Calculated properties

Q: What does r²SCAN+rVV10 give for RbLiTlAsO4 (Cmc21)?
A: The energy of formation is -1.72 eV per atom.

Task: estimate the DFT (r2SCAN) result for RbGa7 (R-3m, No. 166).
Answer: energy of formation -0.15 eV per atom

Q: What does r²SCAN+rVV10 give for TlZnMoO4(OH) (C2/m, No. 12)?
A: The energy of formation is -1.64 eV per atom.

Task: estimate the DFT (r2SCAN) result for V3Re3BeSi2 (P-62m, No. 189).
Answer: energy of formation -0.47 eV per atom

Q: What does r²SCANh give for Cu3Al2Te4I (I-4m2)?
A: The energy of formation is -0.45 eV per atom.

Q: What does DFT (r2SCAN) give for Sr8Al12O21Te2 (Cm, No. 8)?
A: The energy of formation is -3.01 eV per atom.

Task: estimate the DFT-PBE result for AgPN2 (I-42d, No. 122).
Answer: energy of formation 0.04 eV per atom

Q: What does DFT (r2SCAN) give for K2Zn2Te3 (Amm2, No. 38)?
A: The energy of formation is -0.80 eV per atom.

Task: estimate the DFT (r2SCAN) result for RbXeF3 (P63/mmc, No. 194).
Answer: energy of formation -1.40 eV per atom

Task: estimate the DFT (r2SCAN) result for Na2La2Sb2O (I4/mmm).
Answer: energy of formation -1.50 eV per atom

Q: What does r²SCAN+rVV10 give for K3S3Cl (Ama2)?
A: The energy of formation is -1.29 eV per atom.

Q: What does PET-OMat-S (machine-learned potential) give for TiAgRu2 (I-4m2, No. 119)?
A: The energy of formation is 0.07 eV per atom.